Simulation summary

ScAlB₄ in P6/mmm, #191, wavelength: 555, thickness: 10 / PBEsol / contrast of the reflectance between polarisations at 555 nm: 5 points